Formula & Space group & Theory & Result \\
\hline
VRhP & Pnma & r2SCAN & single-crystal elastic constant C11 297 GPa; single-crystal elastic constant C12 138 GPa; single-crystal elastic constant C13 127 GPa; single-crystal elastic constant C22 330 GPa; single-crystal elastic constant C23 135 GPa; single-crystal elastic constant C33 396 GPa \\
Na2Ca2(CO3)3 & Amm2 & r2SCAN & single-crystal elastic constant C11 158 GPa; single-crystal elastic constant C12 36.4 GPa; single-crystal elastic constant C13 40.5 GPa; single-crystal elastic constant C22 144 GPa; single-crystal elastic constant C23 42.1 GPa; single-crystal elastic constant C33 89.5 GPa \\
Ba2ZnSb2 & Ibam & r2SCAN+rVV10 & single-crystal elastic constant C44 12.1 GPa; single-crystal elastic constant C55 18.5 GPa; single-crystal elastic constant C66 15.8 GPa \\
CaCrSiO5 & C2/c & r2SCAN+U & single-crystal elastic constant C46 26.4 GPa \\
La2PdN2 & I4/mmm & r2SCAN & single-crystal elastic constant C11 200 GPa; single-crystal elastic constant C12 70.3 GPa; single-crystal elastic constant C13 65.5 GPa; single-crystal elastic constant C33 244 GPa; single-crystal elastic constant C44 34.6 GPa; single-crystal elastic constant C66 61.5 GPa \\
monoclinic La2SiO5 & - & r2SCAN & single-crystal elastic constant C44 52.8 GPa; single-crystal elastic constant C55 67.5 GPa; single-crystal elastic constant C66 57.0 GPa; single-crystal elastic constant C15 1.1 GPa; single-crystal elastic constant C25 13.9 GPa; single-crystal elastic constant C35 8.0 GPa \\
Ba2MgAu6Al & R-3m & r2SCAN & single-crystal elastic constant C11 100 GPa; single-crystal elastic constant C12 50.0 GPa; single-crystal elastic constant C13 45.8 GPa; single-crystal elastic constant C33 78.4 GPa; single-crystal elastic constant C44 10.5 GPa; single-crystal elastic constant C14 -6.1 GPa \\
Eu5Pd2 & C2/c & r2SCAN & single-crystal elastic constant C46 -0.9 GPa \\
C5H6NO7V3 & P21 & r2SCAN+rVV10 & single-crystal elastic constant C44 13.2 GPa; single-crystal elastic constant C55 6.4 GPa; single-crystal elastic constant C66 21.5 GPa; single-crystal elastic constant C15 -5.7 GPa; single-crystal elastic constant C25 -6.2 GPa; single-crystal elastic constant C35 -7.9 GPa \\
Zr2TaFe & P4mm & r2SCAN & single-crystal elastic constant C11 223 GPa; single-crystal elastic constant C12 73.3 GPa; single-crystal elastic constant C13 90.2 GPa; single-crystal elastic constant C33 123 GPa; single-crystal elastic constant C44 53.5 GPa; single-crystal elastic constant C66 42.8 GPa \\
Bi2Pd3O8 & C2/m & r2SCAN & single-crystal elastic constant C46 10.8 GPa \\
ErAl & Pbcm & r2SCAN & single-crystal elastic constant C11 147 GPa; single-crystal elastic constant C12 40.3 GPa; single-crystal elastic constant C13 26.7 GPa; single-crystal elastic constant C22 148 GPa; single-crystal elastic constant C23 37.1 GPa; single-crystal elastic constant C33 139 GPa \\
NiRu3Ir12 & P4/mmm & r2SCAN & single-crystal elastic constant C11 593 GPa; single-crystal elastic constant C12 239 GPa; single-crystal elastic constant C13 236 GPa; single-crystal elastic constant C33 584 GPa; single-crystal elastic constant C44 257 GPa; single-crystal elastic constant C66 275 GPa \\
Zr4Pd3Pt & Pm & r2SCAN & single-crystal elastic constant C44 61.8 GPa; single-crystal elastic constant C55 22.4 GPa; single-crystal elastic constant C66 65.5 GPa; single-crystal elastic constant C15 0.9 GPa; single-crystal elastic constant C25 -0.2 GPa; single-crystal elastic constant C35 -1.9 GPa \\
YPdAl2 & Cmcm & r2SCAN & single-crystal elastic constant C44 60.5 GPa; single-crystal elastic constant C55 92.5 GPa; single-crystal elastic constant C66 45.0 GPa \\
BaPt2GeBi & P21/m & r2SCAN & single-crystal elastic constant C46 -7.3 GPa \\
C3H10CaCl2N2O4 & P-1 & r2SCAN+rVV10 & single-crystal elastic constant C11 31.9 GPa; single-crystal elastic constant C12 17.9 GPa; single-crystal elastic constant C13 15.5 GPa; single-crystal elastic constant C22 24.4 GPa; single-crystal elastic constant C23 17.4 GPa; single-crystal elastic constant C33 48.6 GPa \\
LaRhTeO6 & P-31c & r2SCAN & single-crystal elastic constant C11 253 GPa; single-crystal elastic constant C12 143 GPa; single-crystal elastic constant C13 104 GPa; single-crystal elastic constant C33 176 GPa; single-crystal elastic constant C44 60.0 GPa; single-crystal elastic constant C15 19.8 GPa \\
Ba2Ir2Al3 & C2/m & r2SCAN & single-crystal elastic constant C44 70.5 GPa; single-crystal elastic constant C55 27.8 GPa; single-crystal elastic constant C66 24.4 GPa; single-crystal elastic constant C15 -7.3 GPa; single-crystal elastic constant C25 8.1 GPa; single-crystal elastic constant C35 20.7 GPa \\
LaInMo2O8 & P-3m1 & r2SCAN+U & single-crystal elastic constant C11 54.0 GPa; single-crystal elastic constant C12 31.2 GPa; single-crystal elastic constant C13 18.8 GPa; single-crystal elastic constant C33 36.2 GPa; single-crystal elastic constant C44 7.1 GPa; single-crystal elastic constant C14 -2.7 GPa \\
LaAuAl4 & Cmcm & r2SCAN & single-crystal elastic constant C44 51.8 GPa; single-crystal elastic constant C55 69.2 GPa; single-crystal elastic constant C66 47.3 GPa \\
Li3NbO4 & P2/c & r2SCAN & single-crystal elastic constant C46 -28.7 GPa \\
La3Pt4Al2 & C2/m & r2SCAN & single-crystal elastic constant C11 98.3 GPa; single-crystal elastic constant C12 96.4 GPa; single-crystal elastic constant C13 80.0 GPa; single-crystal elastic constant C22 141 GPa; single-crystal elastic constant C23 89.1 GPa; single-crystal elastic constant C33 116 GPa \\
La2MgCoSb & P4/mmm & r2SCAN+rVV10 & single-crystal elastic constant C11 106 GPa; single-crystal elastic constant C12 39.9 GPa; single-crystal elastic constant C13 29.4 GPa; single-crystal elastic constant C33 133 GPa; single-crystal elastic constant C44 37.1 GPa; single-crystal elastic constant C66 31.2 GPa \\